Simulation summary

crystal & space group & system & functional & calculated band gap [eV] \\
\hline
AgHg$_2$GaS$_4$ & I$\bar{4}$2m & +1% biaxial strain in the (001) plane & mTASK & 1.2 \\